Crystal, Symmetry, Functional, Result
iron vanadium oxide FeVO3, "Pna2_1, orthorhombic", r2SCAN, conventional cell volume 419.6 Å³; number of atoms in the cell 40
Hg2Cd2Se3Te, P-4m2, MS1, conventional cell volume (8 atoms) 244.8 Å³